Calculated properties

Calculations on TaRuPt2 (space group I4/mmm, no. 139) with DFT-r2SCAN yield a density of states at the Fermi level of 0.44 per eV per atom. Calculations on ZrPd5P (space group P4/mmm) with DFT-r2SCAN yield a density of states at the Fermi level of 0.36 per eV per atom. With r²SCAN+U, we obtain for Sr2CuPtO6 (space group P2_1/c, no. 14) a density of states at the Fermi level of 0.36 per eV per atom. Calculations on TiNiCuIn (space group F-43m) with DFT-r2SCAN yield a density of states at the Fermi level of 0.46 per eV per atom.